Simulation summary

At the r2SCAN level, Cu4Au4In (I4/m) shows an energy above hull of 63 meV/atom, a cohesive energy of 3.56 eV/atom, a states at Fermi level of 0.22 per eV per atom, an unenhanced Sommerfeld coefficient of 4.68 mJ/(mol K²), a density of 13.71 g/cm³ and a formation energy with spin-orbit coupling of -0.047 eV/atom.
At the PBEsol+DMFT level, Ni5GeS2 (I4/mmm) shows an electronic heat capacity coefficient γ of 15.224 mJ/(mol K²).
According to r2SCAN+rVV10, YSbS3 (P2_1/m) has an isochoric heat capacity (50 K) of 32.0 J/(mol K), an isochoric heat capacity (100 K) of 72.5 J/(mol K), an isochoric heat capacity (200 K) of 106.0 J/(mol K), an isochoric heat capacity (298 K) of 115.5 J/(mol K), an isochoric heat capacity (600 K) of 122.5 J/(mol K) and an isochoric heat capacity (1000 K) of 124.0 J/(mol K).
According to r2SCAN, Sr2CaAl2P4 (C2/m) has a vibrational entropy (50 K) of 21.6 J/(mol K), a vibrational entropy (100 K) of 76.5 J/(mol K), a vibrational entropy (200 K) of 180.0 J/(mol K), a vibrational entropy (298 K) of 256.5 J/(mol K), a vibrational entropy (600 K) of 405.0 J/(mol K) and a vibrational entropy (1000 K) of 517.5 J/(mol K).
According to r2SCAN, La10Al4Ge11 (C2/m) has an energy above hull of 72 meV/atom, a cohesive energy of 4.64 eV/atom, a states at Fermi level of 0.43 per eV per atom, an unenhanced Sommerfeld coefficient of 25.2 mJ/(mol K²) and a density of 6.16 g/cm³.
According to r2SCAN, Sr3Ni4Sn4 (I-43m) has an energy above hull of 50 meV/atom, a cohesive energy of 3.80 eV/atom, a states at Fermi level of 0.24 per eV per atom, an unenhanced Sommerfeld coefficient of 6.3 mJ/(mol K²), a density of 6.55 g/cm³ and a formation energy with spin-orbit coupling of -0.433 eV/atom.
At the r2SCAN+rVV10, quasi-harmonic to first order, at constant pressure, with the electrons' part, if any level, LiBiF4 (I4_1/a) shows a heat capacity at constant pressure at 300 K by r2SCAN of 132.6 J/(mol K).
At the r2SCAN+rVV10 level, AgIrBr6 (C2/m) shows an energy above hull of 69 meV/atom, a cohesive energy of 2.70 eV/atom, a states at Fermi level of 0.51 per eV per atom, an unenhanced Sommerfeld coefficient of 9.52 mJ/(mol K²), a density of 5.47 g/cm³ and a formation energy with spin-orbit coupling of -0.250 eV/atom.
At the r2SCAN+rVV10 level, CrSeS (P2_1/m) shows an energy above hull of 103 meV/atom, a cohesive energy of 3.89 eV/atom, a states at Fermi level of 0.50 per eV per atom, an unenhanced Sommerfeld coefficient of 3.57 mJ/(mol K²) and a density of 4.80 g/cm³.
At the r2SCAN+U level, Cu3ZnCo4O12 (Im-3) shows an energy above hull of 168 meV/atom, a states at Fermi level of 0.33 per eV per atom, an unenhanced Sommerfeld coefficient of 15.4 mJ/(mol K²) and a density of 6.50 g/cm³.
At the r2SCAN level, ordered Sn0.125Si0.875 (Cmm2) shows a lowest optical phonon at the zone centre (negative if imaginary) of 85.76 cm⁻¹, a mean linear thermal expansion coefficient at 300 K of 2.784 10⁻⁶/K, a mean Grüneisen parameter at 300 K of 0.446, a heat capacity at constant pressure at 300 K of 20.62 J/(mol K) and an entropy at 298.15 K of 22.30 J/(mol K).
According to r2SCAN, Ca3PtGa3Si2 (P-62m) has an energy above hull of 90 meV/atom, a cohesive energy of 3.98 eV/atom, a states at Fermi level of 0.28 per eV per atom, an unenhanced Sommerfeld coefficient of 5.94 mJ/(mol K²), a density of 5.43 g/cm³ and a formation energy with spin-orbit coupling of -0.667 eV/atom.
According to r2SCAN, YRh3P2 (C2/m) has an energy above hull of 13 meV/atom, a cohesive energy of 5.70 eV/atom, a states at Fermi level of 0.28 per eV per atom, an unenhanced Sommerfeld coefficient of 3.90 mJ/(mol K²) and a density of 8.28 g/cm³.
At the r2SCAN+rVV10 level, GdPaTe4 (Imm2) shows an energy above hull of 0.0 meV/atom, a cohesive energy of 4.79 eV/atom, a states at Fermi level of 0.22 per eV per atom, an unenhanced Sommerfeld coefficient of 3.06 mJ/(mol K²), a density of 8.18 g/cm³ and a formation energy with spin-orbit coupling of -1.265 eV/atom.
According to r2SCAN, 6H-BaTcO3 has a vibrational entropy (50 K) of 8.5 J/(mol K), a vibrational entropy (100 K) of 31.0 J/(mol K), a vibrational entropy (200 K) of 76.5 J/(mol K), a vibrational entropy (298 K) of 113.5 J/(mol K), a vibrational entropy (600 K) of 190.5 J/(mol K) and a vibrational entropy (1000 K) of 251.5 J/(mol K).
According to r2SCAN, Ag2Zn6Al (C2/c) has an energy above hull of 59 meV/atom, a cohesive energy of 1.99 eV/atom, a states at Fermi level of 0.21 per eV per atom, an unenhanced Sommerfeld coefficient of 4.41 mJ/(mol K²) and a density of 7.46 g/cm³.